DFT results

When La₂FeAuC (No. 123) is calculated with r2SCAN meta-GGA, the total spin moment per formula unit is 0.00 μB.
When CsZnUS₃ (No. 63) is calculated with r²SCAN+rVV10, the magnetic moment is 3.0 μB/formula unit.
When Ca₂FeIr₄Ge₃ (No. 115) is calculated with DFT-LDA (remark: other calculations of this phase find no net moment), the total magnetic moment per formula unit is 3.16 μB.
We ran r2SCAN meta-GGA on Co₇As (No. 225) and found that its magnetic moment is 11.99 μB per formula unit.
We ran HSE06 hybrid DFT on manganese ditelluride (MnTe₂) (No. 164) and found that its total spin moment is 3.13 μB/formula unit.
When VNi₈ (No. 139) is calculated with rev-vdW-DF2, the total spin moment is 1.07 μB per formula unit.
When Ag2ZnSnO4 (P2/m) is calculated with HSE06 hybrid DFT, the total spin moment is 0.00 μB/formula unit.
When rock-salt CoO (Fm-3m) is calculated with PBE0 (remark: in its own antiferromagnetic order), the net moment per formula unit is 0.00 μB.
When BaVO3 (I4/mmm) is calculated with r²SCANh, the total magnetic moment per formula unit is 1.0 μB.
We ran r2SCAN meta-GGA on MnNi₃ (No. 166) and found that its magnetic moment is 5.61 μB/formula unit.
When Ca2FeNpO6 (P-1) is calculated with r²SCAN+U, the total spin moment is 5.0 μB/formula unit.
We ran r2SCAN meta-GGA on Nd₂PdO₄ (No. 64) (remark: 4f moments left out) and found that its total spin moment is 0.00 μB per formula unit.
We ran r²SCAN+rVV10 on Tl₃Be₂Br₁₁ (No. 150) and found that its magnetic moment per formula unit is 0.00 μB.
When Ta₂O₃(C₂O₄)₂ (No. 65) is calculated with r²SCAN+rVV10, the magnetic moment per formula unit is 0.00 μB.
When Y₆SnSb₂ (No. 189) is calculated with r²SCAN+rVV10, the magnetic moment is 4.31 μB per formula unit.
We ran r²SCAN+rVV10 on GaGe₂As (No. 122) and found that its magnetic moment is 0.00 μB per formula unit.
When Li(NH3)BH4 (Pnma) is calculated with r²SCAN+rVV10, the magnetic moment per formula unit is 0.00 μB.
We ran RPBE on Mn₃S₄ (No. 227) (remark: not the ground state) and found that its net magnetic moment is 12.64 μB per formula unit.
When leiteite (zinc metaarsenite) is calculated with r2SCAN meta-GGA, the total magnetic moment is 0.00 μB per formula unit.
We ran r2SCAN meta-GGA on Ag₃TiCl₆ (No. 163) and found that its total magnetic moment is 0.00 μB/formula unit.
When K₂LiEuCl₆ (No. 225) is calculated with r²SCAN+rVV10, the net magnetic moment is 6.0 μB/formula unit.
When SrBi₂O₆ (No. 162) is calculated with HSE06 hybrid DFT, the magnetic moment per formula unit is 0.00 μB.
We ran LDA (VWN) on tau-AlMn (P4/mmm) (remark: other calculations of this phase find no net moment) and found that its M_tot is 2.27 μB per formula unit.
We ran optB86b-vdW on LiOH·H₂O (No. 12) and found that its magnetic moment is 0.00 μB/formula unit.
When Ca₇CuPt₂O₁₂ (No. 5) is calculated with r2SCAN meta-GGA, the magnetic moment is 1.00 μB per formula unit.
When Mg2Ni4Ir9Cu5 (R3m) is calculated with r2SCAN meta-GGA, the magnetic moment is 0.14 μB per formula unit.
We ran r2SCAN meta-GGA on Y₄CoTe (No. 62) and found that its magnetic moment is 0.00 μB/formula unit.
When ZrCoSi (No. 62) is calculated with r2SCAN meta-GGA (remark: the magnetic order is undecided), the total spin moment is 0.8 μB/formula unit.
When Hf₂Mn₃Ir (No. 166) is calculated with HSE06 hybrid DFT (remark: not the ground state), the magnetic moment per formula unit is 8.33 μB.
We ran r2SCAN meta-GGA on MnPd₈Sb₂ (No. 44) and found that its magnetic moment per formula unit is 0.00 μB.
We ran r2SCAN meta-GGA on NbVP₂S₆ (No. 5) and found that its total spin moment is 0.00 μB/formula unit.
We ran DFT (PBE) on Ni₂VSb (No. 225) (remark: another spin order may be lower) and found that its magnetic moment is 1.63 μB per formula unit.